Computed values

Cr₃Au₅ in Cmmm, at 6 GPa | PBEsol (remark: not the ground state) | maximum first-shell Cr–neighbour separation r_max 3.082 Å | relative volume change -3.964 %